- Na2ZnGeS3Te (space group Cm): SevenNet-0 (machine-learned potential) lowest Γ-point phonon frequency excluding acoustic modes (imaginary reported as negative) 52.72 cm⁻¹
- NiMoF6 (space group R-3), uniaxially strained by +2.4% along [0001], zero transverse strain: HSE magnetic moment 0.00 μB per atom
- yttrium antimonide contact on zinc oxide (000-1): r²SCAN interfacial energy γ -2.29 J/m²
- P4/mmm MnPt(101) on Pna21 BeSiN2(100): r2SCAN+rVV10 shortest interatomic distance across the interface 1.96 Å, interface dipole (ID) -0.03 eV
- monoclinic bismuth scandate (010) on an orthorhombic ScAlN2 (010) [wurtzite (10-10)] substrate: r2SCAN+rVV10 ideal work of separation 1.98 J/m², shortest interatomic distance across the interface 2.09 Å
- CoNi3Cu8 (space group P-3m1): r²SCAN magnetic moment 0.27 μB per atom
- KNaLiPS4 (space group I-4): r²SCAN bulk modulus K 29 GPa
- monoclinic HfO2 (space group P21/c), N on O's site next to Ta on Hf's site: HSE metastable (+/0) donor level above the valence band 1.24 eV, metastable (+/0) donor level below the conduction band 4.45 eV